First-principles data

karrooite (magnesium dititanate), Mg self-interstitial (Mg_i) by r²SCAN with HSE06 band edges (remark: further charges may be stable) → zero-phonon line (ZPL) for hole capture at q = +1 3.99 eV, reorganization energy for hole capture by the q = +1 defect 0.60 eV, mean phonon energy Eph for capture of a hole by the +1 charge state 82 meV, lower-bound Huang-Rhys factor for capture of a hole by the defect with charge +1 7.3, classical energy barrier for hole capture by multiphonon emission at charge +1 4.81 eV, emission maximum assuming radiative hole capture by a center of charge +1 3.39 eV
TeSe2 [R-3m, no. 166], Sn-for-Te substitution (Sn_Te), under the most favorable growth conditions for the defect by r²SCAN+rVV10 with HSE06 band edges (remark: further charges may be stable) → formation energy in the 0 charge state with the Fermi level at the valence band maximum 0.01 eV, formation energy in the -1 charge state with the Fermi level at the valence band maximum 0.97 eV, formation energy in the -2 charge state with the Fermi level at the valence band maximum 1.76 eV
C10H9BrCuNS [P-1, no. 2] by r²SCAN+rVV10 → enthalpy of formation 0.01 eV per atom
alpha-beryllium sulphate by r2SCAN meta-GGA → enthalpy of formation -1.98 eV per atom [lab value: formation enthalpy -288.05 kcal/mol (α, 298 K)]
CuMg4 [I4/m, no. 87] by r2SCAN meta-GGA → elastic shear modulus 23.5 GPa, Young's modulus (Y) 60.5 GPa, Poisson coefficient 0.29, mass per unit volume 2.75 g/cm³, bulk modulus under hydrostatic loading 47.0 GPa, universal anisotropic index 4.5
quartz (silicon dioxide) [P3_221, no. 154], pair made of a B-for-Si substitution and a B-for-Si substitution (B_Si–B_Si) by PBE0 (remark: the host may rearrange around B_Si–B_Si(0)) → trap level Et − Ev (0/−1) 3.62 eV
Nb2TiAu2 [I4/mmm] by HSE06 hybrid DFT → lowest optical-branch frequency at the BZ center (negative for an imaginary mode) 94.94 cm-1
PtCu2Y2SrBa2O10 [C2/m, no. 12] by r2SCAN meta-GGA → square root of the a-axis mean-square displacement of Pt at 298 K 0.056 Å, rms vibrational amplitude of Pt in the b direction at 298 K 0.061 Å, rms vibrational amplitude of platinum in the c direction at 298 K 0.056 Å, square root of the a-axis mean-square displacement of O at 298 K 0.083 Å, rms vibrational amplitude of O in the b direction at 298 K 0.085 Å, rms vibrational amplitude of oxygen in the c direction at 298 K 0.087 Å